{"formula": "tetragonal GaCu2BSe4", "sg": "I-4, #82", "xc": "PBE0", "remark": "doubtful: it includes the strain energy of another functional's geometry", "energy of mixing from CuGaSe2 and CuBSe2 in the I-42d structure [meV/atom]": 9.282}